When Mg$_2$HgZnTe$_2$S$_2$ [Fmm2, orthorhombic] is calculated with DFT (PBEsol), the volume of the conventional unit cell is 859.6 Å³, the number of formula units Z is 4 and the volume per atom is 26.86 Å³.

When Ca2V2N3 [C2/m] is calculated with DFT (PBEsol), the volume of the conventional unit cell is 181.4 Å³, the number of atoms in the cell is 14 and the volume per atom is 12.95 Å³.